Simulation summary

hexagonal Zr<sub>4</sub>ZnAlN<sub>2</sub> in #187 was studied in r²SCAN, where its interband ε<sub>2</sub> at 0.5 eV equals 48, its interband ε<sub>2</sub> at 0.75 eV equals 34, its interband ε<sub>2</sub> at 1 eV equals 39, its interband ε<sub>2</sub> at 1.25 eV equals 38, its interband ε<sub>2</sub> at 1.5 eV equals 25 and its interband ε<sub>2</sub> at 2 eV equals 17. Within r²SCAN, hexagonal CaPtAl<sub>9</sub> in #194 is found to have an interband ε<sub>2</sub> at 3 eV of 20 and an interband ε<sub>2</sub> at 5 eV of 4.0. Within r²SCAN, orthorhombic Sc<sub>3</sub>Ag<sub>2</sub>Sn in #65 is found to have an interband ε<sub>2</sub> at 0.5 eV of 29, an interband ε<sub>2</sub> at 0.75 eV of 22, an interband ε<sub>2</sub> at 1 eV of 17, an interband ε<sub>2</sub> at 1.25 eV of 17, an interband ε<sub>2</sub> at 1.5 eV of 16 and an interband ε<sub>2</sub> at 2 eV of 13. MgCu4Au in F-43m was studied in r²SCAN, where its interband ε<sub>2</sub> at 0.5 eV equals 105, its interband ε<sub>2</sub> at 0.75 eV equals 75, its interband ε<sub>2</sub> at 1 eV equals 30, its interband ε<sub>2</sub> at 1.25 eV equals 26, its interband ε<sub>2</sub> at 1.5 eV equals 16 and its interband ε<sub>2</sub> at 2 eV equals 10. orthorhombic CaCuAs<sub>2</sub> in #63 was studied in r²SCAN, where its interband ε<sub>2</sub> at 3 eV equals 9.4 and its interband ε<sub>2</sub> at 5 eV equals 8.5. trigonal Ca<sub>3</sub>Pd<sub>2</sub>Zn<sub>2</sub>As<sub>4</sub> in #164 was studied in r²SCAN, where its interband ε<sub>2</sub> at 3 eV equals 11 and its interband ε<sub>2</sub> at 5 eV equals 7.5. trigonal IrCuSn<sub>2</sub> in #164 was studied in r²SCAN, where its interband ε<sub>2</sub> at 3 eV equals 11 and its interband ε<sub>2</sub> at 5 eV equals 8.7. Pd5AuSe8 in F-43m was studied in r²SCAN, where its interband ε<sub>2</sub> at 0.5 eV equals 36, its interband ε<sub>2</sub> at 0.75 eV equals 35, its interband ε<sub>2</sub> at 1 eV equals 34, its interband ε<sub>2</sub> at 1.25 eV equals 27, its interband ε<sub>2</sub> at 1.5 eV equals 26 and its interband ε<sub>2</sub> at 2 eV equals 19. cubic NaLi<sub>4</sub>Cu<sub>3</sub>F<sub>12</sub> in #204 was studied in r²SCAN, where its interband ε<sub>2</sub> at 0.5 eV equals 0.00, its interband ε<sub>2</sub> at 0.75 eV equals 0.00, its interband ε<sub>2</sub> at 1 eV equals 0.33, its interband ε<sub>2</sub> at 1.25 eV equals 0.20, its interband ε<sub>2</sub> at 1.5 eV equals 0.21 and its interband ε<sub>2</sub> at 2 eV equals 0.06. Within r²SCAN, orthorhombic Ba<sub>2</sub>RhZn<sub>3</sub> in #69 is found to have an interband ε<sub>2</sub> at 0.5 eV of 43, an interband ε<sub>2</sub> at 0.75 eV of 34, an interband ε<sub>2</sub> at 1 eV of 27, an interband ε<sub>2</sub> at 1.25 eV of 22, an interband ε<sub>2</sub> at 1.5 eV of 17 and an interband ε<sub>2</sub> at 2 eV of 14. Rh2Zn5Ga in Pbam was studied in r²SCAN, where its interband ε<sub>2</sub> at 3 eV equals 9.1 and its interband ε<sub>2</sub> at 5 eV equals 11. ScPt4Al3 in R-3m was studied in r²SCAN, where its interband ε<sub>2</sub> at 0.5 eV equals 52, its interband ε<sub>2</sub> at 0.75 eV equals 42, its interband ε<sub>2</sub> at 1 eV equals 50, its interband ε<sub>2</sub> at 1.25 eV equals 37, its interband ε<sub>2</sub> at 1.5 eV equals 26 and its interband ε<sub>2</sub> at 2 eV equals 15. monoclinic Mg<sub>2</sub>RhGa<sub>3</sub> in #15 was studied in r²SCAN, where its interband ε<sub>2</sub> at 3 eV equals 19 and its interband ε<sub>2</sub> at 5 eV equals 8.2. hexagonal ordered Ni<sub>3</sub>Sn<sub>0.5</sub>Ge<sub>0.5</sub> in #187 was studied in r²SCAN, where its interband ε<sub>2</sub> at 0.5 eV equals 73, its interband ε<sub>2</sub> at 0.75 eV equals 40, its interband ε<sub>2</sub> at 1 eV equals 36, its interband ε<sub>2</sub> at 1.25 eV equals 46, its interband ε<sub>2</sub> at 1.5 eV equals 30 and its interband ε<sub>2</sub> at 2 eV equals 18. orthorhombic Ni<sub>12</sub>SnB<sub>5</sub> in #71 was studied in r²SCAN, where its interband ε<sub>2</sub> at 0.5 eV equals 119, its interband ε<sub>2</sub> at 0.75 eV equals 74, its interband ε<sub>2</sub> at 1 eV equals 44, its interband ε<sub>2</sub> at 1.25 eV equals 31, its interband ε<sub>2</sub> at 1.5 eV equals 26 and its interband ε<sub>2</sub> at 2 eV equals 20. Ge2Sb2TaZr in P4mm was studied in r²SCAN, where its interband ε<sub>2</sub> at 0.5 eV equals 26, its interband ε<sub>2</sub> at 0.75 eV equals 18, its interband ε<sub>2</sub> at 1 eV equals 16, its interband ε<sub>2</sub> at 1.25 eV equals 16, its interband ε<sub>2</sub> at 1.5 eV equals 12 and its interband ε<sub>2</sub> at 2 eV equals 20. Within r²SCAN, monoclinic La<sub>3</sub>Ni<sub>2</sub>In<sub>3</sub> in #12 is found to have an interband ε<sub>2</sub> at 0.5 eV of 86, an interband ε<sub>2</sub> at 0.75 eV of 41, an interband ε<sub>2</sub> at 1 eV of 28, an interband ε<sub>2</sub> at 1.25 eV of 26, an interband ε<sub>2</sub> at 1.5 eV of 25 and an interband ε<sub>2</sub> at 2 eV of 20. Within r²SCAN, tetragonal ScTi<sub>2</sub>InC in #123 is found to have an interband ε<sub>2</sub> at 3 eV of 15 and an interband ε<sub>2</sub> at 5 eV of 10. tetragonal Sr<sub>2</sub>PdAu<sub>7</sub> in #115 was studied in r²SCAN, where its interband ε<sub>2</sub> at 3 eV equals 8.9 and its interband ε<sub>2</sub> at 5 eV equals 5.9. fcc palladium hydride was studied in r²SCAN, where its interband ε<sub>2</sub> at 3 eV equals 7.0 and its interband ε<sub>2</sub> at 5 eV equals 3.0. orthorhombic ZrPtIn<sub>2</sub> in #63 was studied in r²SCAN, where its interband ε<sub>2</sub> at 3 eV equals 14 and its interband ε<sub>2</sub> at 5 eV equals 8.9. Within r²SCAN, tetragonal Sr<sub>2</sub>Ga<sub>5</sub>Ge<sub>3</sub> in #115 is found to have an interband ε<sub>2</sub> at 0.5 eV of 48, an interband ε<sub>2</sub> at 0.75 eV of 28, an interband ε<sub>2</sub> at 1 eV of 34, an interband ε<sub>2</sub> at 1.25 eV of 26, an interband ε<sub>2</sub> at 1.5 eV of 24 and an interband ε<sub>2</sub> at 2 eV of 23. AgTe2 in P63/mmc was studied in r²SCAN+rVV10, where its interband ε<sub>2</sub> at 3 eV equals 8.2 and its interband ε<sub>2</sub> at 5 eV equals 6.1. Within r²SCAN, NiSnSe in Pca21 is found to have an interband ε<sub>2</sub> at 3 eV of 20 and an interband ε<sub>2</sub> at 5 eV of 8.1.